Calculated properties

[r2SCAN+rVV10] SrAg₂Sn₂ [#139]: magnetization M = 0.0 μB per atom
[DFT (PBEsol)] CuAu-ordered Ga₀.₅Al₀.₅N, +2.4% (001) biaxial strain, out-of-plane dimension fixed: electron band mass = 0.23 m₀
[r2SCAN meta-GGA] titanium monohydride [#72]: crystal density = 4.12 g/cc, ΔE vs. competing phases = 33 meV atom⁻¹, cohesive energy Ec = 3.90 eV atom⁻¹, D(EF) = 0.69 per eV per atom
[revTPSS] cadmium telluride, -3% [111] uniaxial strain, lateral dimensions fixed: electron band mass = 0.08 m₀; vs observed: unstrained CdTe (F-43m): electron mass = 0.11 m_e (density-of-states)
[PET-OMAD-S (machine-learned potential)] ordered Sc₀.₅Al₀.₅N [#115], (001) biaxial strain, ε = +1%: E_strained − E_unstrained = 1.416 meV atom⁻¹, half-trace of the in-plane stress tensor (compression negative) = 1.777 GPa
[r2SCAN+U] FeCrF₆ [#74]: V/N = 17 Å³ per atom
[r2SCAN meta-GGA] α-PbO2-type magnesium hydride: low-frequency dielectric constant = 10
[DFT (PBEsol)] 3C-silicon carbide, (110) biaxial strain, ε = +3%: crystal density = 3.061 g/cc, mean nearest-neighbor separation = 1.903 Å, d_min(Si–first shell) = 1.903 Å, d_max from Si to its first coordination shell = 1.935 Å, (110) out-of-plane strain = -0.776 %; vs observed: unstrained SiC (β (3C), F-43m): density = 3.21 g/cm³ (293 K)
[optB88-vdW] ZrSnS₄ [#10], two-dimensional crystal, 5 layers thick: energy of cleavage = 0.4 J/m^2
[r2SCAN+rVV10] hydrogen iodide [#15]: principal EFG component Vzz at I = 90.02 10²¹ V/m², ηQ(I) = 0.19, ¹²⁷I NQR frequency ν2 (±3/2 ↔ ±5/2) = 446.0 MHz
[PET-OMat-S (machine-learned potential)] ordered Ta₁.₅Nb₀.₅C [#156]: lowest zone-centre optic mode frequency (negative when imaginary) = 54.60 cm-1
[r2SCAN meta-GGA] sodium hydroxide [#198]: crystal density = 2.20 g/cc, ΔE vs. competing phases = 38 meV atom⁻¹, cohesive energy Ec = 3.49 eV atom⁻¹; vs observed: NaOH (Cmcm): density = 2.03 g/cm³, cohesive energy = 999.75 kJ/mol (enthalpy of atomisation at 298.15 K)